First-principles data

When Fe₂Pr₂Si₂C in C2/m is calculated with r2SCAN meta-GGA, the occupied C 2p band center relative to the Fermi level is -3.48 eV. When ZrLi₂GeTe₄ in P2/m is calculated with r2SCAN+rVV10, the occupied Te 5s band center relative to the Fermi level is -11.28 eV, the electron occupation of the 5p subshell per tellurium atom is 4.6 and the occupied Te 5p band center relative to the Fermi level is -2.75 eV. We ran r2SCAN+rVV10 on Y2BiAs in R-3m and found that its occupied As 4s band center relative to the Fermi level is -10.73 eV, its electron occupation of the 4p subshell per arsenic atom is 4.0 and its occupied As 4p band center relative to the Fermi level is -2.72 eV. When Ag2MnAlSe4 in I-4 is calculated with r2SCAN+rVV10, the occupied Se 4p band center relative to the Fermi level is -2.90 eV.